First-principles data

* Ti(10-11)/AgInS2(103) junction: r2SCAN+rVV10 minimum atom–atom distance between film and substrate 2.33 Å, dipole-induced potential shift at the interface -1.35 eV
* NbBiO4 in C2: r2SCAN meta-GGA O 2p PDOS per atom integrated over occupied states 4.9, VBM-referenced center of mass of the occupied O 2p partial DOS -2.75 eV